Computed values

At the r²SCAN level, Ga2SrBa8 (space group C2/m, no. 12) shows a DOS at the Fermi level of 0.71 per eV per atom.
According to r²SCAN, Zn8Pd3La3 (space group Immm, no. 71) has a DOS at the Fermi level of 0.56 per eV per atom.
At the r²SCAN level, CoLa2CaSr (space group P4/mmm, no. 123) shows a DOS at the Fermi level of 0.94 per eV per atom.
At the r²SCAN level, Ce5PrN6 (space group C2/m) shows a DOS at the Fermi level of 0.88 per eV per atom.
According to r²SCAN, Co2Zr8Hf (space group P-1, no. 2) has a DOS at the Fermi level of 0.93 per eV per atom.
According to r²SCAN, CaAu2Sn3 (space group C2/m) has a DOS at the Fermi level of 0.37 per eV per atom.
According to r²SCAN, PtNb2N (space group Cmcm, no. 63) has a DOS at the Fermi level of 0.43 per eV per atom.
At the r²SCAN level, Mg5Zn24 (space group I-43m) shows a DOS at the Fermi level of 0.31 per eV per atom.